When cubic MgNSc3 [Pm-3m] is calculated with r²SCAN, the reflectance trough wavelength is 460 nm and the reflectivity at the dip is 36 %.
When tetragonal Ba2Pt4Sn3Sr [P-4m2] is calculated with r²SCAN, the reflectance trough wavelength is 490 nm and the reflectivity at the dip is 34 %.
When tetragonal Pd6TiY [P4/mmm] is calculated with r²SCAN, the reflectance trough wavelength is 500 nm and the reflectivity at the dip is 52 %.
We ran r²SCAN on TiRhSi [P-62m] and found that its reflectance trough wavelength is 520 nm and its reflectivity at the dip is 48 %.
We ran r²SCAN on tetragonal Al3CuLa2Pt4 [P-4m2] and found that its reflectance trough wavelength is 530 nm and its reflectivity at the dip is 48 %.
When Sc4InSiC2 [P-6m2] is calculated with r²SCAN, the reflectance trough wavelength is 420 nm and the reflectivity at the dip is 37 %.
When rhombohedral Pd4ScSn2Y [R-3m] is calculated with r²SCAN, the reflectance trough wavelength is 440 nm and the reflectivity at the dip is 32 %.
When trigonal Al8Ca3Sc [P3m1] is calculated with r²SCAN, the reflectance trough wavelength is 650 nm and the reflectivity at the dip is 56 %.
We ran r²SCAN on cubic LaO6PtRa2 [Fm-3m] and found that its reflectance trough wavelength is 690 nm and its reflectivity at the dip is 9 %.
When monoclinic Pd5Ti2 [C2/c] is calculated with r²SCAN, the reflectance trough wavelength is 520 nm and the reflectivity at the dip is 53 %.
We ran r²SCAN on hexagonal Ag2Mg3Sc [P63/mmc] and found that its reflectance trough wavelength is 590 nm and its reflectivity at the dip is 48 %.
We ran r2SCAN+rVV10 on orthorhombic GeSe4Th5 [Immm] and found that its reflectance trough wavelength is 450 nm and its reflectivity at the dip is 27 %.